DFT results

SevenNet-l3i5 (machine-learned potential) gives K2GeI6 (I4/m) (remark: doubtful: the cell is unstable against strain in DFT) a stiffness matrix element C44 of 2.12 GPa, a Poisson's ratio ν_H in the Hill approximation of 0.371, a polycrystalline longitudinal elastic wave velocity v_l of 1.688 km s⁻¹, an aggregate shear-wave velocity V_S of 0.764 km s⁻¹ and a Debye characteristic temperature from elastic data of 74.09 K.
r2SCAN+rVV10 predicts that ErPrCs2Se4 (P2/m) has an electron effective mass m* of 0.49 m_e.
PBEsol gives MoGeO2 (C2/m) ((010)-plane biaxial strain: -3%, cell clamped out of plane) (remark: doubtful; without LO-TO splitting) a highest phonon wavenumber at q = 0 (without LO–TO splitting) of 644 cm^-1.
r2SCAN gives MnPd2Zn3 (P4/mmm) a net spin moment of 0.0 μB per atom.
r2SCAN predicts that wurtzite MgS has a conduction-band Fröhlich electron–phonon coupling constant of 0.911, a polaron binding energy for electrons of 49 meV, a polaron mass for electrons of 0.33 m_e, a Frohlich coupling strength for holes of 2.02, a polaronic binding energy of a hole of 112 meV and a polaron mass for holes of 2.2 m_e.
r2SCAN gives Sn3Sr2O8 (P6_3mc) (for T = 600 K) a median mean free path (MFP) of heat-conducting phonons of 17 nm, a v_median of heat-carrying phonons of 2.4 km s⁻¹ and a κ-weighted median phonon relaxation time of 6.5 ps.
r2SCAN predicts that Y12Ge5S28 (P1) has a r2SCAN gap without SOC of 1.37 eV. When Y6Ge2.5S14 (alloy, hexagonal, P63) is measured, the band gap is 1.71 eV.
r2SCAN+rVV10 gives tetragonal AlGaAs2(001) [zincblende (100)] deposited on tetragonal BaMoO4(001) a work of interfacial separation of 0.766 J/m2, a minimum distance across the interface d_min of 2.10 Å and an interface dipole Δ of 1.61 eV.
r2SCAN predicts that RhNi2Ti2 (P4/mbm) has a K_0 of 196 GPa.
r2SCAN gives TaNd3O7 (C222_1) (for T = 300 K) a v_median of heat carriers along the axis of smallest κ of 1.8 km s⁻¹ and a median relaxation time τ of the heat carriers in the most thermally resistive direction of 7.5 ps.
r2SCAN predicts that LuFr3F6 (I4/m) has an electron effective mass m* of 0.41 m_e.
r2SCAN with HSE06 band edges gives Mg_Y in ScYO2Se (P2_1/m) (remark: further charges may be stable) a free-to-bound emission linewidth at 300 K (electron capture in charge state 0) of 0.45 eV.